Calculated properties

- Al1 B2 N3 (space group Imm2), under uniaxial strain of -1.5% in the [010] direction: LAK strain-induced change in total energy 3.495 meV/atom, uniaxial stress (+ tensile, − compressive) -9.584 GPa
- O6 Sc1 Ta1 Zr1 (space group P42nm), +1.2% isotropic strain within the (001) plane: r2SCAN strain-induced change in total energy 3.907 meV/atom, average in-plane normal stress (+ tensile, − compressive) 4.216 GPa